Simulation summary

formula  symmetry  case  experimental value  theory  remark  result
MnIBr2  Cm  -  -  r2SCAN+U+rVV10  -  Bader volume averaged over Mn sites 11.4 Å³; Bader volume averaged over I sites 40.2 Å³; Bader volume averaged over Br sites 34.4 Å³
GaIrRhNb  I-4m2  -  -  r²SCAN  -  density of states at the Fermi level with spin-orbit coupling 0.25 per eV per atom
BaCuAgAs2  I-4m2  -  -  r²SCAN  -  interband ε2 at 0.5 eV 13; interband ε2 at 0.75 eV 16; interband ε2 at 1 eV 17; interband ε2 at 1.25 eV 24; interband ε2 at 1.5 eV 16; interband ε2 at 2 eV 12
NbTi4ZrN6  P3m1  -  -  r²SCAN  -  D(E) averaged from about 0.4 eV below to about 0.4 eV above EF 0.404 states/eV per atom
CaAgInF6  P42nm  -  -  r²SCAN  -  Vzz(Ag) 3.66 ×10²¹ V/m²; quadrupole asymmetry parameter for silver 0.96; Vzz(Ca) 1.69 ×10²¹ V/m²; quadrupole asymmetry parameter for calcium 0.07; modulus of the calcium nuclear quadrupole coupling e²Qq/h 1.66 MHz; highest Ca NQR frequency 0.356 MHz
Zn7Ir5Ca  Imm2  -  -  r²SCAN  -  Ir 5d orbital occupancy per atom 8.4; band center ε_5d − EF of occupied Ir states -2.82 eV; Zn 3d orbital occupancy per atom 10; band center ε_3d − EF of occupied Zn states -7.37 eV
GaIr5Sc6  Immm  -  -  r²SCAN  -  N(EF) 0.18 per eV per atom
Na2O2  P-62m  -  formation enthalpy -510.9 kJ/mol (298 K)  r2SCANh  -  ΔEf -1.2 eV per atom
Rb3PaU2S6  C2/m  -  -  r2SCAN+rVV10  -  ΔEf -1.7 eV per atom
TiFeF6  Immm  -  -  HSE  -  computed bandgap energy 2.1 eV
InVTe3  P21/m  -  -  r2SCAN+rVV10  -  Vzz(In) -11.1 ×10²¹ V/m²; quadrupole asymmetry parameter for indium 0.15; modulus of the indium nuclear quadrupole coupling e²Qq/h 208 MHz; highest In NQR frequency 34.6 MHz; Vzz(V) 3.61 ×10²¹ V/m²; quadrupole asymmetry parameter for vanadium 0.24
Tl2PaBr6  P21/c  -  -  HSE  -  computed smallest valence-to-conduction band separation at the same k-point 3.25 eV
(NO)(PF6)  P1  -  -  DD-r2SCANH  -  computed bandgap energy 8.7 eV
RhMnHf2  P4/mmm  -  -  r²SCAN  -  bulk modulus B 190 GPa
MoSi2(001) (I4/mmm)/K(110) (Im-3m) stack  -  -  -  r2SCAN+rVV10  -  work per unit area to separate the interface into two free surfaces 1.05 J m⁻²; minimum interfacial distance 3.17 Å; ΔΦ (MoSi2 relative to K) 2.19 eV
Bi12InRh4  Im-3  -  -  r2SCAN+rVV10  -  Rh 4d orbital occupancy per atom 8.4; band center ε_4d − EF of occupied Rh states -2.76 eV; In 5s orbital occupancy per atom 1.7; band center ε_5s − EF of occupied In states -4.55 eV; In 5p orbital occupancy per atom 1.3; Bi 6s orbital occupancy per atom 1.8
alpha-quartz silicon(IV) oxide  P3221  arsenic at the silicon position complexed with boron at the silicon position  -  r²SCAN  -  metastable acceptor ionization energy (0/1-) 4.47 eV
Rh4CuAl5  P4/mmm  -  -  rev-vdW-DF2  doubtful: it includes the strain energy of another functional's geometry  ΔEf -0.9 eV per atom
Rb2NdErTe4  P2/m  -  -  r2SCAN+rVV10 shifted to the HSE06 gap  -  static refractive index n(0) 2.48; ε_inf 6.17; optical constant n at 589 nm 2.81; birefringence Δn at long wavelengths 0.166; birefringence at 589 nm 0.314; direct absorption edge (α = 1 μm⁻¹) 2.64 eV
Ca2Sr2SbAsO  I4mm  T = 300 K  -  r2SCAN+rVV10  -  phonon frequency below which 50% of the heat is carried 54 1/cm; phonon frequency below which 90% of the heat is carried 208 1/cm
InGeSe3  P-31m  -  -  r2SCAN+rVV10  -  ΔEf -0.5 eV per atom
Ti3AlC(100) (Pm-3m)/CoB(001) (Pnma) stack, coincidence cell 4  -  -  -  r2SCAN+rVV10  -  work per unit area to separate the interface into two free surfaces 4.50 J m⁻²; minimum interfacial distance 1.72 Å; ΔΦ (Ti3AlC relative to CoB) -0.523 eV
ZrLaBa2O6  C2/m  under uniaxial strain of -1.6% in the [010] direction  -  optB86b-vdW  -  computed bandgap energy 0.0 eV
Co3Cu  I4/mmm  -  -  PBEsol+DMFT  -  maximum PM-phase persistent d-shell moment 1.085 Bohr magnetons; largest instantaneous d-shell magnetic moment 1.685 Bohr magnetons; mass enhancement factor 3.095
OsCrCsO6  P312  -  -  HSE  -  computed bandgap energy 1.2 eV
crystalline Cr on amorphous HfO2 with 2 O/nm² between them  -  -  -  r2SCAN with HSE06 band edges  a learned potential made the glass; doubtful  Schottky barrier to the valence band 3.793 eV
Rb2TlMoBr6  Pmmn  -  -  r2SCAN+U+rVV10  -  formation energy relative to the convex hull 48 meV per atom; density 4.24 g/cc; heat of formation with spin-orbit effects included -1.305 eV per atom
AgNaK2Cl4  Imma  -  -  r2SCAN+rVV10  -  electron effective mass 0.43 m_e
HfZr2SiO8  I-4  -  -  r²SCAN  -  density 6.712 g/cc; average distance from each atom to its closest neighbor 1.878 Å; lattice constant a 4.951 Å; unit-cell parameter c 10.44 Å; average distance from Si to its 4 nearest neighbors 1.663 Å
Y4GeO8  Pnma  Ge on Y's site, site 8d at 0.1 0.01 0.53  -  HSE  -  transition level ε(1+/1-) measured from the VBM 3.01 eV; transition level ε(1+/1-) measured down from the CBM 2.00 eV
YScO3(110) (Pnma)/Ru(10-11) (P63/mmc) stack  -  -  -  r2SCAN+rVV10  this method missed its lab check  cross-plane DC dielectric constant of the film 24.2
2H-SnS2  P-3m1  on the r2SCAN+rVV10 structure  band gap 2.22 eV (CdI2 type, single crystal, 300 K, indirect, allowed transitions, optical absorption)  r2SCAN+rVV10 with independent particles and r2SCAN+rVV10's gap, where absorption reaches 1 per μm  by direct transitions alone, 0.51 eV above the indirect gap  computed optical bandgap 2.24 eV